Task: estimate the r²SCAN+rVV10 with HSE06 band edges result for Zn(0001)/ML PbI2 (remark: this method failed a lab check: a barrier's change between two contacts, against spectra).
Answer: p-type Schottky barrier height 2.582 eV

Task: estimate the r²SCAN+rVV10 with HSE06 band edges result for Fm-3m CoSi2(110) on Cmc21 Bi2SiO5(100) (remark: this method failed a lab check: a barrier's change between two metals on one substrate).
Answer: p-type Schottky barrier height 2.54 eV

Task: estimate the r²SCAN with HSE06 band edges result for the amorphous SiO2/Mg interface (remark: a learned potential made the glass; doubtful).
Answer: p-type Schottky barrier height 5.87 eV

Task: estimate the r²SCAN with HSE06 band edges result for the amorphous ZrO2/crystalline Ta3Ni interface, with 4.5 interfacial O atoms per nm² (remark: a learned potential made the glass; doubtful).
Answer: p-type Schottky barrier height 3.995 eV

Q: What does r²SCAN with HSE06 band edges give for the amorphous HfSiO4/crystalline Cu interface, with 7 interfacial O atoms per nm² (remark: a learned potential made the glass; doubtful)?
A: The p-type Schottky barrier height is 2.79 eV.

Task: estimate the r²SCAN with HSE06 band edges result for the amorphous HfO2/crystalline MoNi interface, with 2 interfacial O atoms per nm² (remark: a learned potential made the glass; doubtful).
Answer: p-type Schottky barrier height 3.618 eV

Task: estimate the r²SCAN with HSE06 band edges result for the amorphous ZrO2/crystalline W3TiN4 interface, with 7 interfacial O atoms per nm² (remark: a learned potential made the glass; doubtful).
Answer: p-type Schottky barrier height 3.112 eV

Q: What does r²SCAN+rVV10 with HSE06 band edges give for AlB2-type YSi2(10-10)/Bi2O2Se(103) (remark: this method failed a lab check: a barrier's change between two metals on one substrate)?
A: The p-type Schottky barrier height is 0.954 eV.

Q: What does r²SCAN with HSE06 band edges give for the amorphous ZrO2/In3W interface (remark: a learned potential made the glass; doubtful)?
A: The p-type Schottky barrier height is 3.917 eV.

Task: estimate the r²SCAN with HSE06 band edges result for the amorphous ZrO2/crystalline Ir3Os interface (remark: a learned potential made the glass; doubtful).
Answer: p-type Schottky barrier height 3.07 eV

Task: estimate the r²SCAN+rVV10 with HSE06 band edges result for monolayer Bi2Te3 on Cu(100) (remark: this method failed a lab check: a barrier's change between two contacts, against spectra).
Answer: p-type Schottky barrier height 1.43 eV

Q: What does r²SCAN+rVV10 with HSE06 band edges give for P63/mmc Cd(0001) on Fd-3m MgSc2S4(100) (remark: this method failed a lab check: a barrier's change between two metals on one substrate)?
A: The p-type Schottky barrier height is 2.54 eV.

Q: What does r²SCAN with HSE06 band edges give for the amorphous HfO2/largely disordered Zr3Ba interface (remark: a learned potential made the glass; doubtful)?
A: The p-type Schottky barrier height is 4.672 eV.

Q: What does r²SCAN with HSE06 band edges give for crystalline Ti3VN4 on amorphous HfO2 with 4.5 O/nm² between them (remark: a learned potential made the glass; doubtful)?
A: The p-type Schottky barrier height is 2.973 eV.